DFT results

- Rb6Mn2O7 (space group P21/c): PBE+U magnetic moment per formula unit 0.00 μB